DFT results

We ran SCAN on orthorhombic Cs2Cu2ZrTe4 (C222) (remark: doubtful: it includes the strain energy of another functional's geometry) and found that its E_form is -0.87 eV atom⁻¹.

When monoclinic Ni2AlZr2N5 (C2/m) is calculated with r2SCAN, the E_form is -1.09 eV atom⁻¹.

When Na4Cl3Br (Pm-3m) is calculated with AM05, the E_form is -1.71 eV atom⁻¹.

When BaCaPtGa (R3m) is calculated with TM (remark: doubtful: it includes the strain energy of another functional's geometry), the E_form is -0.56 eV atom⁻¹.

When tetragonal HfTa4N4 (I4/m) is calculated with PBEsol, the E_form is -1.20 eV atom⁻¹.

When BeCdSn2As4 (I-4) is calculated with r2SCAN, the E_form is -0.21 eV atom⁻¹.

When tetragonal Mn2Bi (P4/nmm) is calculated with SevenNet-l3i5 (machine-learned potential) (remark: not the ground state), the E_form is 0.25 eV atom⁻¹.

We ran HSE06 on tetragonal ScPtCu (I4mm) (remark: doubtful: it includes the strain energy of another functional's geometry) and found that its E_form is -0.85 eV atom⁻¹.